First-principles data

compound & space group & functional & energy above the hull (EAH) [meV per atom] & E_coh [eV/atom] & electronic DOS g(EF) [per eV per atom] & Sommerfeld parameter γ from the bare DOS at EF [mJ/(mol K²)] & density ρ [g/cc] & SOC-corrected formation energy [eV/atom] \\
\hline
MgZrTa & Cmme, No. 67 & DFT-r2SCAN & 78 & 5.06 & 0.92 & 6.51 & 7.86 & 0.057 \\